ordered Hf₀.₅Ti₀.₅Nb₀.₅Ta₀.₅C₂ (P1̄, No. 2)
functional: PBEsol+DMFT
coefficient of the T-linear term in the electronic heat capacity: 2.800 mJ/(mol K²)

PdAlTe₄ (C2/m, No. 12), under biaxial strain of -0.8% in the (001) plane
functional: PBEsol+DMFT
coefficient of the T-linear term in the electronic heat capacity: 5.754 mJ/(mol K²)

NaDyS₂ (R3̄m, No. 166)
functional: r²SCAN
C_V,m at 50 K: 24.8 J/(mol K)
C_V,m at 100 K: 59.2 J/(mol K)
C_V,m at 200 K: 86.0 J/(mol K)
C_V,m at 298 K: 93.2 J/(mol K)
C_V,m at 600 K: 98.0 J/(mol K)
C_V,m at 1000 K: 99.2 J/(mol K)

W2NiB2 (P4/mbm)
functional: r²SCAN
formation energy relative to the convex hull: 91 meV atom⁻¹
E_coh per atom: 6.96 eV/atom
density of states at the Fermi energy: 0.35 per eV per atom
bare Sommerfeld coefficient: 4.05 mJ/(mol K²)
density: 14.43 g/cc
ΔH_f (incl. SOC): -0.348 eV/atom